DFT results

[PBE+U] GdFe4B [P6/mmm]: magnetic moment = 0.56 μB/formula unit